Formula  Symmetry  Case  Theory  Result
rhombohedral Sc4NiRu2Sn  R-3m  -  DFT (r2SCAN)  absolute value of the nuclear quadrupole coupling constant of ruthenium 7.21 MHz; highest Ru NQR frequency 2.16 MHz; electric field gradient (EFG) Vzz at tin nuclei -0.09 ×10²¹ V/m²; (Vxx − Vyy)/Vzz at the Sn site 0.00
monoclinic NiCr5S8  P2/m  at 600 K  DFT (r2SCAN)  median mean free path (MFP) of heat-conducting phonons 11 nm; median group speed of heat-conducting phonon modes 3.3 km s⁻¹; τ_median of heat-conducting phonons 3.1 ps
tetragonal Ba6Bi3O2  I4/mmm  -  DFT (r2SCAN)  minimum plasma frequency over polarization directions 0.27 eV; ratio of the second-largest to the largest principal plasma energy 1; solar absorptivity of a planar surface 74 %; T_vis (daylight, 10 nm thick film) 64 %; plasmonic quality factor −ε1/ε2 at 633 nm 0.00; reflectance (633 nm) 24 %
monoclinic FeNbTe3  P2_1/m  at 600 K  r2SCAN+rVV10  lattice heat conductivity 2.1 W m⁻¹ K⁻¹; isotopically pure κph 2.1 W m⁻¹ K⁻¹; lattice thermal conductivity including grain-boundary scattering (100 nm grains) 1.6 W m⁻¹ K⁻¹; lattice thermal diffusivity (D_lat) 1.4 mm²/s; isochoric heat capacity Cv 1.53 MJ/(m³ K); heat-capacity-weighted anharmonic phonon linewidth as a percentage of frequency 2.6
rhombohedral Ge5Te6  R-3m  -  r2SCAN+rVV10  average energy of a set of vacancies 0.65 eV
Sc4ZrN2  C2/m  -  DFT (r2SCAN)  energy above the lowest-energy combination of other phases 20 meV atom⁻¹; DOS at EF 0.53 per eV per atom
monoclinic Sc3InSe6  C2/m  -  r2SCAN+rVV10  ΔHf -1.60 eV per atom
AuAl1.476Ga0.524  Fm-3m  random alloy  DFT (r2SCAN)  ΔHf -0.41 eV per atom